G0W0@r2SCAN, before the exciton gives BiTeO4 (Cc) a calculated band gap by G0W0, before the exciton of 4.22 eV.